First-principles data

At the PET-MAD-S 1.6 (machine-learned potential) level, Au3Mg (I4/mmm) shows a cell volume of 140.6 Å³ and a number of formula units Z of 2. According to DFT-r2SCAN, Sr23SiO24 (Pm) has a unit cell volume of 823.2 Å³, a number of formula units Z of 1 and a volume per atom of 17.15 Å³. According to r2SCAN+rVV10, InGa3O6 (Cm) has a conventional cell volume of 225.8 Å³, a number of atoms in the cell of 20 and a volume per atom of 11.29 Å³. According to PET-OMat-S (machine-learned potential), TiWSi (P4/nmm) has a cell volume (6 atoms) of 95.14 Å³. According to HSE06+D3, AlIn2GaSe2S2 (Cm) (remark: doubtful: it relaxed to a cell whose proportions differ from the given one's by over 8%) has a unit cell volume of 413.1 Å³, a number of formula units Z of 2 and a volume per atom of 25.82 Å³. At the PET-MAD-S 1.6 (machine-learned potential) level, ZrS (P4/nmm) (remark: doubtful: it relaxed to a cell whose proportions differ from the given one's by over 8%) shows a unit cell volume of 74.77 Å³, a number of formula units Z of 2 and a volume per atom of 18.69 Å³. At the DFT-PBE level, YW2B2 (C2/c) shows a unit-cell volume of 304.0 Å³ and a number of formula units Z of 4. According to r2SCAN+U+rVV10, NiTeO3 (nickel tellurite) (Pnma) has a unit-cell volume (Z = 4) of 231.0 Å³. According to GFN1-xTB (tight binding), Ge3C5 (Cm) has a cell volume of 215.4 Å³ and a number of atoms in the cell of 16. According to DFT-r2SCAN, β-lithium sodium sulfate has a unit cell volume of 491.8 Å³ and a number of formula units Z of 6. According to r2SCAN+U, MnV2O5 (P-1) has a unit cell volume of 167.8 Å³, a number of formula units Z of 2 and a volume per atom of 10.49 Å³. At the DFT-PBEsol level, SrPdCuZn (R3m) shows a unit cell volume (hexagonal axes) of 250.2 Å³, a number of formula units Z of 3 and a volume per atom of 20.85 Å³. At the rev-vdW-DF2 level, InSb3Se2Te4 (Pm) shows a cell volume of 305.4 Å³ and a number of atoms in the cell of 10. According to WC, AgBC4N4 (P-43m) has a unit cell volume of 185.5 Å³, a number of atoms in the cell of 10 and a volume per atom of 18.55 Å³. According to r2SCAN+rVV10, NiSbTe (P3m1) has a unit-cell volume of 66.85 Å³ and a number of formula units Z of 1. According to DFT (LDA), Sn2SSe (P4/mmm) has a unit cell volume of 97.86 Å³ and a number of formula units Z of 1. At the MS2 level, L21 Cu2NiSn shows a cell volume V (16 atoms) of 215.0 Å³ and a volume per atom of 13.44 Å³. At the DFT-r2SCAN level, Sr11In3Al4 (Fm-3m) shows a unit cell volume of 5410 Å³ and a number of atoms in the cell of 144. At the MACE-MPA-0 (machine-learned potential) level, Cd6Se5Te (R3) shows a conventional cell volume (hexagonal axes) of 1127 Å³ and a number of formula units Z of 3. At the DFT-r2SCAN level, Li8Sb2O8(O2) (P-1) shows a unit cell volume of 188.2 Å³ and a number of formula units Z of 1. At the PET-MAD-S 1.6 (machine-learned potential) level, Te (tellurium) (P3_121) shows a volume of the conventional unit cell (3 atoms) of 109.6 Å³ and a volume per atom of 36.52 Å³. At the rev-vdW-DF2 level, HfZr2PtSe8 (Pm) shows a unit-cell volume of 287.4 Å³, a number of atoms in the cell of 12 and a volume per atom of 23.95 Å³. At the AM05 level, InAl3AsPSb2 (Cm) shows a unit cell volume of 426.0 Å³, a number of atoms in the cell of 16 and a volume per atom of 26.62 Å³. At the r2SCAN+rVV10 level, Tl3(CO3)F (P6_3/m) shows a cell volume of 281.4 Å³, a number of formula units Z of 2 and a volume per atom of 17.59 Å³.